With PBEsol+DMFT, we obtain for Ni<sub>5</sub>Pt (P-3m1) an electronic heat capacity coefficient γ of 127.92 mJ/(mol K²).

With PBEsol+DMFT, we obtain for Au<sub>3</sub>Nb (Pmmn) an electronic heat capacity coefficient γ of 3.780 mJ/(mol K²).

With DFT (r2SCAN), we obtain for Ag<sub>5</sub>Sb<sub>4</sub> (I4/mmm) an energy above hull of 145 meV/atom, a cohesive energy of 2.58 eV/atom, a states at Fermi level of 0.29 per eV per atom, an unenhanced Sommerfeld coefficient of 6.21 mJ/(mol K²), a density of 8.63 g/cm³ and a formation energy with spin-orbit coupling of 0.147 eV/atom.

Calculations on ordered BeTe<sub>0.5</sub>Se<sub>0.5</sub> (P-4m2) with DFT (r2SCAN) yield an isochoric heat capacity (50 K) of 9.8 J/(mol K), an isochoric heat capacity (100 K) of 20.4 J/(mol K), an isochoric heat capacity (200 K) of 33.8 J/(mol K), an isochoric heat capacity (298 K) of 40.8 J/(mol K), an isochoric heat capacity (600 K) of 47.2 J/(mol K) and an isochoric heat capacity (1000 K) of 48.8 J/(mol K).